With DFT-PBEsol, we obtain for palladium a unit cell volume (4 atoms) of 58.11 Å³ and a volume per atom of 14.53 Å³.

With DFT-r2SCAN, we obtain for NaMgAs (P-6m2) a unit cell volume (Z = 1) of 77.38 Å³.

Calculations on Ag2KO4V (I-42m) with r2SCAN+D3(BJ)-ATM yield a unit cell volume (16 atoms) of 239.5 Å³ and a volume per atom of 14.97 Å³.

Calculations on As2CdCuY (P3m1) with r2SCAN+U yield a unit cell volume (5 atoms) of 108.7 Å³.

Calculations on HfSi2Ta (Cmmm) with DFT-PBE yield a unit cell volume of 134.2 Å³, a number of atoms in the cell of 8 and a volume per atom of 16.77 Å³.

Calculations on CoLaMnO6 (P312) with r2SCAN+U yield a unit cell volume (9 atoms) of 108.3 Å³.

With DFT-r2SCAN, we obtain for Ti24Nb25Ge23 (Pm) a unit cell volume (72 atoms) of 1220 Å³ and a volume per atom of 16.94 Å³.

Calculations on HfO4Sn (P-421m) with PBE+U yield a unit cell volume of 153.0 Å³ and a number of atoms in the cell of 12.